Simulation summary

- MgCd3S4 (space group P-4m2): DFT-r2SCAN formation energy -1.02 eV per atom
- Co1 O10 P2 Ti2 (space group P2_1/c, monoclinic): r²SCAN+U shifted to the HSE06 gap onset of direct absorption at 1 per μm 4.23 eV, calculated onset above band gap 0.20 eV, onset of direct absorption at 10 per μm 4.58 eV, direct absorption at 589 nm 0.00 per μm, efficiency of an ideal solar cell 0.5 μm thick by direct absorption 0.0 %
- Y2Pt6P (space group R-3m): DFT-r2SCAN mean Bader charge (Y) 1.86 e, mean Bader charge (Pt) -0.67 e, mean Bader charge (P) 0.28 e
- beta-MgMoO4 (space group C2/m), holes: r²SCAN with spin–orbit coupling (remark: The holes are so heavy that they may hop rather than move in bands, which the calculation assumes) highest power factor over relaxation time (300 K) 6.9 ×10¹⁰ W/(m K² s), highest power factor over relaxation time (600 K) 11 ×10¹⁰ W/(m K² s), highest power factor over relaxation time (900 K) 14 ×10¹⁰ W/(m K² s)
- SiC(110) [F-43m]/cubic CoCr2O4(110): r²SCAN+rVV10 with HSE06 band edges valence offset (film less substrate) 1.20 eV, conduction offset (film less substrate) -0.43 eV
- ordered In0.25Al0.75P (space group P-43m, cubic), P-on-In antisite: DD-RSH-CAM zero phonon line (hole capture at charge +1) 1.42 eV, relaxation energy (hole capture at charge +1) 0.29 eV, mean phonon energy (hole capture at charge +1) 42 meV, lower bound on the Huang Rhys factor (hole capture at charge +1) 7.0, classical barrier to nonradiative capture (hole capture at charge +1) 1.09 eV, emission peak if radiative (hole capture at charge +1) 1.13 eV
- C16H24Br2O8 (space group P-1, triclinic): r²SCAN+rVV10 bulk over shear modulus 2.53, longitudinal sound speed 3.46 km/s, transverse sound speed 1.76 km/s, mean sound speed 1.97 km/s, Debye temperature 278 K, minimum lattice thermal conductivity 0.87 W/(m K)
- Ag2 Be1 S4 Sn1 (space group I-4, tetragonal), N incorporated on the S sublattice: r²SCAN with HSE06 band edges transition level above valence band (0/-1) 0.76 eV, transition level below conduction band (0/-1) 1.32 eV
- Ga2AlPAs2 (space group Imm2), -2% biaxial strain in the (010) plane: DFT-PBEsol lowest optical phonon at the zone centre (negative if imaginary) 69.62 cm⁻¹
- K6 Pb1 Se4 (space group P6_3mc, hexagonal): r²SCAN+rVV10 static dielectric constant 7.9
- La3 Pd2 Sn3 (space group Cmcm, orthorhombic), (010) surface: DFT-r2SCAN surface energy 0.73 J/m²
- Hf1 Mg2 N4 Sn1 (space group P2/m, monoclinic): DFT-r2SCAN bulk modulus 185 GPa
- La1 Rh1 Sn1 (space group C2/m, monoclinic): DFT-r2SCAN electrons per atom (filled shells, Sn 5s) 1.4, band centre from the Fermi level (filled shells, Sn 5s) -7.98 eV, electrons per atom (filled shells, Sn 5p) 2.7, band centre from the Fermi level (filled shells, Sn 5p) -2.90 eV
- ordered MgSe0.75S0.25 (space group Pmn2_1, orthorhombic): r²SCAN+rVV10 electron density of states mass 0.23 m_e, effective density of conduction states at 300 K 2.8e+18 per cm³, distance to the next conduction band 1.16 eV, hole mass 1.5 m_e, hole density of states mass 2.1 m_e, effective density of valence states at 300 K 7.4e+19 per cm³
- NaLaSe2 (space group R-3m), at 300 K: r²SCAN+rVV10 lattice thermal conductivity within one 100 nm grain (a) 3.5 W/(m K), lattice thermal conductivity within one 100 nm grain (b) 3.5 W/(m K), lattice thermal conductivity within one 100 nm grain (c) 1.2 W/(m K)
- BaAu2(SO4)4 (space group C2/m): DFT-r2SCAN highest polar longitudinal frequency 1341 cm-1